Simulation summary

* InPaO₄ (R-3m): r2SCAN conventional cell volume (hexagonal axes) 225.7 Å³, number of atoms in the cell 18
* BaAg₄As₂ (R-3m): HSE06 conventional cell volume (hexagonal axes, 21 atoms) 469.3 Å³, volume per atom 22.35 Å³
* ZrGeO4 (P4/nbm): r2SCAN conventional cell volume 124.0 Å³, number of atoms in the cell 12
* TiNb2Ge2 (Cmmm): r2SCAN conventional cell volume (Z = 4) 329.0 Å³
* HfTa₅C₆ (C2/m): r2SCAN conventional cell volume 271.2 Å³, number of atoms in the cell 24, volume per atom 11.30 Å³
* LiAgF₃ (Im-3): r2SCAN conventional cell volume (40 atoms) 435.2 Å³
* lithium gallium oxide (P4/mmm): PBEsol conventional cell volume 33.89 Å³, number of formula units Z 1, volume per atom 8.473 Å³
* Ba₃CrN₃ (Cmcm): r2SCAN conventional cell volume 587.8 Å³, number of atoms in the cell 28
* Sr₃TaN₃ (Cmcm): SevenNet-0+D3(BJ) (machine-learned potential) conventional cell volume 544.5 Å³, number of formula units Z 4, volume per atom 19.45 Å³
* SrLa₄Si₃O₁₃ (P6₃): r2SCAN conventional cell volume (Z = 2) 591.4 Å³, volume per atom 14.08 Å³
* LaReIn₅ (P4/mmm): SevenNet-0 (machine-learned potential) conventional cell volume 175.3 Å³, number of atoms in the cell 7
* potassium azide (R-3m): HSE06 conventional cell volume (hexagonal axes, 12 atoms) 250.6 Å³
* Ga₅InN₆ (R3): MACE-MPA-0+D3(BJ) (machine-learned potential) conventional cell volume (hexagonal axes) 432.4 Å³, number of atoms in the cell 36
* LaRhP (I41md): PBEsol conventional cell volume 239.0 Å³, number of formula units Z 4, volume per atom 19.92 Å³
* CuPt-ordered In₀.₅Al₀.₅P: PET-OMat-S+D3(BJ) (machine-learned potential) conventional cell volume (hexagonal axes) 273.1 Å³, number of atoms in the cell 12
* Ba₂BiNbO₆ (Fm-3m): MACE-MPA-0 (machine-learned potential) conventional cell volume 664.1 Å³, number of formula units Z 4
* NaMnBi (P4/nmm): PBEsol conventional cell volume (Z = 2) 159.5 Å³, volume per atom 26.59 Å³
* monoclinic Sr₂CaWO₆: LDA conventional cell volume 264.4 Å³, number of atoms in the cell 20
* RbF₂ (I4/mmm): vdW-DF3-opt2 conventional cell volume 111.3 Å³, number of formula units Z 2, volume per atom 18.55 Å³
* Heusler MnCo₂Ge: PET-OMat-S (machine-learned potential) conventional cell volume 188.6 Å³, number of atoms in the cell 16
* Al₃O₅ (P-1): r2SCAN conventional cell volume 639.4 Å³, number of atoms in the cell 64
* Ba₃TaAs₃O (Pnma): r²SCAN+rVV10 conventional cell volume 1012 Å³, number of formula units Z 4
* MgZn₂Se₃ (I-4m2): r²SCAN+D3(BJ) conventional cell volume (12 atoms) 281.9 Å³
* Na₂CoSnO₄ (Pc): PBE+U conventional cell volume 243.8 Å³, number of atoms in the cell 16
* CrMn₃N (P4/mmm): PBE conventional cell volume (5 atoms) 53.60 Å³
* Ba₂Rh (P-3m1): PET-OMAD-S (machine-learned potential) conventional cell volume (3 atoms) 124.9 Å³
* Ba₃IrO₅ (P4bm): r2SCAN conventional cell volume (Z = 2) 329.0 Å³
* Ca2GdO3 (P-3m1): r²SCAN+rVV10 conventional cell volume 83.04 Å³, number of atoms in the cell 6
* LaBiO₂Br₂ (P4mm): rev-vdW-DF2 conventional cell volume (Z = 1) 126.2 Å³, volume per atom 21.03 Å³
* C₁₄H₂₄Si₂ (C2/m): r²SCAN+D3(BJ)-ATM+SOC conventional cell volume 769.4 Å³, number of formula units Z 2
* Sr₂La₈TiSi₅O₂₆ (P1): r2SCAN conventional cell volume 599.8 Å³, number of atoms in the cell 42
* Sc₂RuAl (Fm-3m): r2SCAN conventional cell volume (16 atoms) 283.2 Å³, volume per atom 17.70 Å³